First-principles data

La₆Ni₆P₁₆S (space group #8)
functional: r²SCAN
shear modulus G: 63 GPa
Young modulus: 157 GPa

ZnN₄H₈Cl₂ (space group #12)
functional: r2SCAN+rVV10
shear modulus G: 17.1 GPa
Young modulus: 43.7 GPa
Poisson's ratio: 0.28
crystallographic density D_x: 2.42 g/cm3
bulk modulus −V(∂P/∂V): 31.7 GPa
A^U: 0.87

lanthanum gallium arsenide La₂GaAs (space group #63)
functional: r2SCAN+rVV10
shear modulus G: 32.3 GPa
Young modulus: 82.3 GPa
Poisson's ratio: 0.27
crystallographic density D_x: 5.98 g/cm3
bulk modulus −V(∂P/∂V): 59.7 GPa
A^U: 0.73

Ag₂SbTe₃ (space group #71)
functional: r2SCAN+rVV10
shear modulus G: 23 GPa
Young modulus: 62 GPa

HfCu₈In₃ intermetallic (space group #160)
functional: r²SCAN
shear modulus G: 57.6 GPa
Young modulus: 151 GPa
Poisson's ratio: 0.31
crystallographic density D_x: 9.84 g/cm3
bulk modulus −V(∂P/∂V): 132 GPa
A^U: 0.15

AgSiP (space group R3m)
functional: r²SCAN
shear modulus G: 32.6 GPa
Young modulus: 85.3 GPa
Poisson's ratio: 0.31
crystallographic density D_x: 4.47 g/cm3
bulk modulus −V(∂P/∂V): 70.3 GPa
A^U: 6.0

dysprosium iridium boride DyIr₃B₂ (space group #191)
functional: r²SCAN
shear modulus G: 135 GPa
Young modulus: 347 GPa
Poisson's ratio: 0.28
crystallographic density D_x: 15.8 g/cm3
bulk modulus −V(∂P/∂V): 266 GPa
A^U: 0.43

CuAgAuAl intermetallic (space group #216)
functional: r²SCAN
shear modulus G: 30.4 GPa
Young modulus: 85.1 GPa
Poisson's ratio: 0.40
crystallographic density D_x: 10.9 g/cm3
bulk modulus −V(∂P/∂V): 140 GPa
A^U: 13